Computed values

* CrCu₂ intermetallic (I4/mmm): DFT (PBEsol) (remark: not the ground state; doubtful) minimum optical phonon frequency ω_min at the Γ point (imaginary modes negative) 143.4 cm⁻¹